Ti$_2$ZrPbO$_7$ (P2$_1$/m), on the lattice of PbHf2ZrO7
functional: DFT-PBEsol
orientationally averaged effective hole mass (harmonic average): 2.044 m_0